First-principles data

Task: estimate the DFT (PBEsol) result for CoRhNi2Cu2 (Pmm2) (remark: another spin order may be lower).
Answer: magnetic moment 3.58 μB/formula unit

Task: estimate the DFT (PBEsol) result for rock-salt palladium hydride.
Answer: total magnetic moment 0.00 μB/formula unit

Q: What does DFT (r2SCAN) give for FeRh3Al4 (P4/mmm) (remark: the magnetic order is undecided)?
A: The magnetic moment per formula unit is 0.52 μB.

Q: What does DFT (r2SCAN) give for Pb2FeTaO6 (Fm-3m) (remark: not the ground state)?
A: The total magnetization per formula unit is 5.0 Bohr magnetons.